DFT results

Within r²SCAN+rVV10, SnCdAg2Te3S (Cm) (for T = 300 K) is found to have a cubic forces at classical thermal displacements percent of harmonic of 25, a four phonon percent of heat carrying phonons scattering of 29 and a tunnelling percent of conductivity of 13.

Within r²SCAN+rVV10, InSe3 (P1) (for T = 600 K) is found to have a cubic forces at classical thermal displacements percent of harmonic of 29, a four phonon percent of heat carrying phonons scattering of 20 and a tunnelling percent of conductivity of 18.

Ti2C (Fd-3m) (at 600 K) was studied in r²SCAN, where its cubic forces at classical thermal displacements percent of harmonic equals 17, its four phonon percent of heat carrying phonons scattering equals 5 and its tunnelling percent of conductivity equals 2.

CoTeO4 (P2_1/c) (for T = 600 K) was studied in r²SCAN+U, where its cubic forces at classical thermal displacements percent of harmonic equals 19, its four phonon percent of heat carrying phonons scattering equals 8 and its tunnelling percent of conductivity equals 5.